Calculated properties

When La5AgBi3 [P6_3/mcm] is calculated with r2SCAN+rVV10, the nearest neighbours (La–Ag) is 3.17 Å, the nearest neighbours (La–Bi) is 3.32 Å and the nearest neighbours (La–La) is 3.37 Å.
We ran r2SCAN on Sc4Mg3Fe [P4/mmm] and found that its nearest neighbours (Sc–Fe) is 2.75 Å and its nearest neighbours (Sc–Mg) is 3.18 Å.
When Ca2NiIrO6 [P2_1/c] is calculated with r2SCAN+U, the nearest neighbours (Ir–O) is 1.93 Å, the nearest neighbours (Ni–O) is 2.03 Å and the nearest neighbours (Ca–O) is 2.31 Å.
We ran r2SCAN on ZrTiBi [P4/nmm] and found that its nearest neighbours (Ti–Ti) is 2.83 Å, its nearest neighbours (Ti–Bi) is 2.89 Å and its nearest neighbours (Zr–Bi) is 2.99 Å.
We ran r2SCAN+U on MnGe2F6 [P21/c] and found that its nearest neighbours (Ge–F) is 1.87 Å and its nearest neighbours (Mn–F) is 2.12 Å.
When La6AgGa2 [Immm] is calculated with r2SCAN, the nearest neighbours (Ga–Ga) is 2.56 Å, the nearest neighbours (La–Ga) is 3.09 Å and the nearest neighbours (La–Ag) is 3.25 Å.
We ran r2SCAN on Pd2GeAs [Pmc21] and found that its nearest neighbours (Pd–As) is 2.50 Å and its nearest neighbours (Pd–Ge) is 2.51 Å.
When Na2ThGeS4 [P2/m] is calculated with r2SCAN, the nearest neighbours (Th–S) is 2.75 Å, the nearest neighbours (Ge–S) is 2.76 Å and the nearest neighbours (Na–S) is 2.92 Å.
We ran r2SCAN+rVV10 on Rb2AgVSe4 [Fddd] and found that its nearest neighbours (V–Se) is 2.30 Å, its nearest neighbours (Ag–Se) is 2.60 Å and its nearest neighbours (Rb–Se) is 3.43 Å.
When Na3Cr3GeO8 [R-3m] is calculated with r2SCAN+U, the nearest neighbours (Ge–O) is 1.91 Å, the nearest neighbours (Cr–O) is 2.00 Å and the nearest neighbours (Na–O) is 2.36 Å.
When Ba3AcS4 [Cmmm] is calculated with r2SCAN+rVV10, the nearest neighbours (Ac–S) is 3.04 Å and the nearest neighbours (Ba–S) is 3.15 Å.
When CrFeB [C2/m] is calculated with r2SCAN, the nearest neighbours (B–B) is 1.79 Å, the nearest neighbours (Fe–B) is 2.07 Å and the nearest neighbours (Cr–B) is 2.17 Å.